Simulation summary

According to PBEsol+DMFT, Nb4GeC2Sb in P-6m2 has a Sommerfeld coefficient γ of 12.568 mJ/(mol K²).
At the PBEsol+DMFT level, Ta7Co6 in R-3m (-1% biaxial strain in the (0001) plane) shows a Sommerfeld coefficient γ of 39.44 mJ/(mol K²).
According to r2SCAN, Cu6ZrWS8 in F-43m has a lattice vibrational entropy at 50 K of 59 J/(mol K), a lattice vibrational entropy at 100 K of 170 J/(mol K), a lattice vibrational entropy at 200 K of 360 J/(mol K), a lattice vibrational entropy at 298 K of 498 J/(mol K), a lattice vibrational entropy at 600 K of 762 J/(mol K) and a lattice vibrational entropy at 1000 K of 963 J/(mol K).
According to r2SCAN, Ir2MnGa in P4/mmm has an energy above hull (E_hull) of 22 meV atom⁻¹, a crystal binding energy relative to isolated atoms of 5.56 eV atom⁻¹, a N(E_F) of 0.38 per eV per atom, a Sommerfeld constant without mass enhancement of 3.60 mJ/(mol K²), a density of 15.24 g cm⁻³ and a formation energy with SOC of -0.459 eV atom⁻¹.
At the PBEsol+DMFT level, Ta2W3Ti2 in R-3m shows a Sommerfeld coefficient γ of 22.498 mJ/(mol K²).
According to r2SCAN, BaSr2Te3 in P-3m1 has an entropy at 298.15 K of 284.22 J/(mol K).
According to PBEsol+DMFT, NbW2S4Se2 in P-3m1 has a Sommerfeld coefficient γ of 10.386 mJ/(mol K²).
At the PBEsol+DMFT level, V2TiS4Se2 in P3m1 shows a Sommerfeld coefficient γ of 27.315 mJ/(mol K²).
According to r2SCAN, CePaN2 in R-3m has an energy above hull (E_hull) of 0.0 meV atom⁻¹, a crystal binding energy relative to isolated atoms of 6.77 eV atom⁻¹, a N(E_F) of 0.57 per eV per atom, a Sommerfeld constant without mass enhancement of 5.40 mJ/(mol K²), a density of 10.49 g cm⁻³ and a formation energy with SOC of -1.806 eV atom⁻¹.
At the r²SCAN, quasi-harmonic to first order, at constant pressure, with the electrons' part, if any level, orthorhombic CaGe2O5 shows a r2SCAN-calculated heat capacity Cp at 300 K of 145.6 J/(mol K).
At the r2SCAN level, NbWMo in P3m1 shows an energy above hull (E_hull) of 35 meV atom⁻¹, a crystal binding energy relative to isolated atoms of 6.75 eV atom⁻¹, a N(E_F) of 0.45 per eV per atom, a Sommerfeld constant without mass enhancement of 3.18 mJ/(mol K²), a density of 12.59 g cm⁻³ and a formation energy with SOC of -0.064 eV atom⁻¹.
According to PET-OMAD-S (machine-learned potential), zinc-blende magnesium selenide (MgSe) in F-43m has an orientation-averaged linear thermal expansion coefficient α_L(300 K) of 5.809 ppm/K, a mode-averaged Grüneisen parameter at T = 300 K of 0.527, a heat capacity at 300 K under constant pressure of 46.32 J/(mol K) and an entropy at 298.15 K of 69.38 J/(mol K). In the lab, MgSe (phase not stated) shows a standard entropy of 62.8 J/(mol K) (298 K). In the lab, MgSe (rock salt, Fm-3m) shows a heat capacity of 47.98 J/(mol K) (298 K).
According to r²SCAN+rVV10, CsSmZnTe3 in Cmcm has a lattice vibrational entropy at 50 K of 60.6 J/(mol K), a lattice vibrational entropy at 100 K of 135.6 J/(mol K), a lattice vibrational entropy at 200 K of 229.8 J/(mol K), a lattice vibrational entropy at 298 K of 287.4 J/(mol K), a lattice vibrational entropy at 600 K of 391.2 J/(mol K) and a lattice vibrational entropy at 1000 K of 467.4 J/(mol K).
According to r²SCAN+rVV10, CsHo2Ag3Te5 in Cmcm has a lattice vibrational entropy at 50 K of 116 J/(mol K), a lattice vibrational entropy at 100 K of 257 J/(mol K), a lattice vibrational entropy at 200 K of 431 J/(mol K), a lattice vibrational entropy at 298 K of 538 J/(mol K), a lattice vibrational entropy at 600 K of 728 J/(mol K) and a lattice vibrational entropy at 1000 K of 868 J/(mol K).
At the PBEsol+DMFT level, MnFe2Ni in I4/mmm ((001)-plane biaxial strain: -1%) shows a Sommerfeld coefficient γ of 56.60 mJ/(mol K²).
At the r2SCAN level, Ca4PuS5 in I4/mmm shows an energy above hull (E_hull) of 22 meV atom⁻¹, a crystal binding energy relative to isolated atoms of 5.02 eV atom⁻¹, a N(E_F) of 0.17 per eV per atom, a Sommerfeld constant without mass enhancement of 3.9 mJ/(mol K²), a density of 4.06 g cm⁻³ and a formation energy with SOC of -2.361 eV atom⁻¹.